## Cu1 Mn1 Na1 S2 [P3m1]
r²SCAN+rVV10 results
ΔEf: -0.95 eV atom⁻¹